CuC3N3H4Br (#2) by r2SCAN+rVV10 -> EFG tensor eigenvalue V_zz for Cu 6.70 ×10²¹ V/m², η of the EFG at Cu 0.88, Cu quadrupolar coupling magnitude 35.7 MHz, position of the highest-frequency peak in the copper NQR spectrum 20.0 MHz, EFG tensor eigenvalue V_zz for Br -11.6 ×10²¹ V/m², η of the EFG at Br 0.48
intermetallic Pd12InBi3 (#123) by r2SCAN -> EFG tensor eigenvalue V_zz for In 0.07 ×10²¹ V/m², η of the EFG at In 0.00, In quadrupolar coupling magnitude 1.38 MHz, position of the highest-frequency peak in the indium NQR spectrum 0.230 MHz
NbPt5Zn (P4/mmm) by r2SCAN -> Drude plasma frequency 3.86 eV, √⟨v_F²⟩ 5.13 ×10⁵ m/s, ρλ 19.9 ×10⁻¹⁶ Ω m², ħω_p,min 2.49 eV, Drude plasma energy (maximum over directions) 4.38 eV, ρ × λ (best axis) 15.4 ×10⁻¹⁶ Ω m²
cuprous tetrachloroaluminate (#112), holes by HSE06 + spin-orbit coupling (remark: The holes are so heavy that they may hop rather than move in bands, which the calculation assumes) -> thermoelectric power at 600 K and a carrier density of 1e+18 cm⁻³ 787 uV/K, thermoelectric power at 600 K and a carrier density of 1e+19 cm⁻³ 589 uV/K, thermoelectric power at 600 K and a carrier density of 1e+20 cm⁻³ 392 uV/K, thermoelectric power at 600 K and a carrier density of 1e+21 cm⁻³ 204 uV/K
holmium neptunium oxide (Ho6NpO12) (#148) by r2SCAN shifted to the HSE06 gap -> n(0) 1.98, optical permittivity ε_opt 3.94, real part of the complex refractive index at 589 nm 2.02, Δn (long-wavelength limit) 0.052, birefringence value (Δn) at λ = 589 nm 0.056, Abbe value 35
magnesium iridium indium silicide (Mg2Ir5InSi2) (#127) by r2SCAN -> average Bader charge of Mg 1.68 e, average Bader charge of Ir -1.42 e, average Bader charge of In 0.75 e, average Bader charge of Si 1.50 e
Na2HgMnI6 (R3) by r2SCAN+U+rVV10 -> enthalpy of formation -0.90 eV/atom
AgBS2 (#15), -3% biaxial strain in the (001) plane by HSE06+D3 -> minimum optical phonon frequency ω_min at the Γ point (imaginary modes negative) 48.05 cm^-1